Na2HfO3 [C2/m] by DFT (r2SCAN) -> cell volume per atom 12.2 Å³/atom
Rb6TeSe2 [Immm] by DFT (PBEsol) -> volumetric mass density 3.307 g cm⁻³, mean distance to the closest neighbouring atom 3.471 Å, lattice parameter a 5.740 Å, b lattice parameter 8.132 Å, c-axis lattice parameter 17.18 Å, mean bond length at the Se site for 8-fold coordination 3.473 Å
YCd3 [Pm-3m], wavelength: 633, thickness: 10 by DFT (PBE) -> a* value 0.00, b* color value (+ yellow, − blue) 9, CIE 1976 a,b chroma 9, planar-surface αs 33 %, light transmittance τv for a 10-nm-thick layer 37 %, hyperbolic bandwidth 0.00 eV
Mn2ZnAl [P4/mmm], +0.8% uniaxial strain along [001] by DFT (PBEsol) -> lattice parameter a 2.699 Å, c-axis lattice parameter 7.029 Å, volumetric mass density 6.558 g cm⁻³, mean distance to the closest neighbouring atom 2.594 Å, shortest Mn nearest-neighbour distance 2.593 Å, distance from manganese to the furthest atom in its first coordination sphere 2.699 Å
HgZn2S3 [P3m1] by HSE06@PBE -> calculated smallest direct gap 1.735 eV
Na3VO4 [Pnma] by DFT (r2SCAN) -> calculated direct band gap 4.09 eV
ScCuZn [Amm2] by DFT (r2SCAN) -> volumetric mass density 6.19 g cm⁻³, cohesive energy per atom 3.46 eV atom⁻¹, electronic density of states at the Fermi level N(EF) 0.61 per eV per atom
Ta5Ge3N [P63/mcm] by DFT (r2SCAN) -> net magnetic moment μ 0.00 μ_B/atom